Compound; Symmetry; System; Functional; Largest local magnetic moment (spin contribution) [μ_B]; E − E(FM start) [meV per Mn atom]
tetragonal Be1 Mn1 Se2; P-4m2, no. 115; UUD spin structure; PBEsol+U; 4.539; -42.91
cubic Ba1 Mn1 O6 Sr1 Zr1; F-43m, no. 216; UUD spin structure; HISS; 2.627; -8.385